orthorhombic Mg7SiN6 in Ibam, orthorhombic by r2SCAN → net magnetic moment 0.00 μB/formula unit
AgHfTi2Se6 in P-31m by r2SCAN → total magnetic moment per formula unit 0.00 μB
Cu6Se3S in Cmm2 by r2SCAN (remark: the magnetic order is undecided) → net moment per formula unit 1.08 μB
cubic cesium hexafluoromanganate(IV) in Fm-3m, cubic by PBE0 → net moment m per formula unit 3.00 Bohr magnetons
orthorhombic Na2NiCl4 in Cmmm, orthorhombic by r2SCAN+U → net moment per formula unit 0.00 μB
cubic Y3AlN in Pm-3m, cubic by r2SCAN → magnetic moment 0.00 μB/formula unit
Fe4Al3Ge in P4/mmm by WC (remark: other calculations of this phase find no net moment) → magnetic moment 1.60 μB per formula unit
orthorhombic Na6VO5 in Cmcm, orthorhombic by r2SCAN (remark: another spin order may be lower) → magnetic moment 1.00 μB/formula unit
NbCrPt14 in P-1 by HSE12s (remark: another spin order may be lower) → magnetic moment 1.91 μB/formula unit
orthorhombic AgPdF3 in Pnma, orthorhombic by r2SCAN → magnetic moment 0.00 μB/formula unit
Sc12Co2IrSnSi2 in Immm by r2SCAN → total magnetic moment per formula unit 0.00 μB
Sr2RhIr4B4 in Fmmm by r2SCAN → magnetic moment 0.00 μB per formula unit
orthorhombic TiFeSi2 in Pbam, orthorhombic by r2SCAN → magnetic moment 0.00 μB per formula unit
PdCo8 in I4/mmm by r2SCAN+rVV10 → magnetic moment per formula unit 15.17 μB
hexagonal copper(I) bromide in P6_3/mmc, hexagonal by r2SCAN+D4 → total spin moment per formula unit 0.00 μB
trigonal KHf3Te6 in P-31m, trigonal by r2SCAN+rVV10 → total spin moment per formula unit 0.00 μB
EuZn5Ga in P63/mmc by PBE+U (remark: another spin order may be lower) → total spin moment per formula unit 7.09 μB
orthorhombic ruthenium trioxide in Cmc2_1, orthorhombic by r2SCAN+rVV10 → total magnetic moment 0.00 μB per formula unit
trigonal Fe5RhPt2 in P3m1, trigonal by r2SCAN (remark: another spin order may be lower) → magnetic moment 16.01 μB per formula unit
tetragonal MnAu5In in P4/mmm, tetragonal by TASK (remark: another spin order may be lower) → magnetic moment 4.80 μB/formula unit
trigonal iron(II) fluoride in P31m, trigonal by PBE → total spin moment per formula unit 0.00 μB
β-ditantalum hydride by r2SCAN → magnetic moment per formula unit 0.00 μB
tetragonal FeInGaSe4 in I-4, tetragonal by HSE06 (remark: another spin order may be lower) → magnetic moment 4.00 μB per formula unit
TiTaVO6 in Pc by r2SCAN+U (remark: the magnetic order is undecided) → total magnetic moment per formula unit 2.00 μB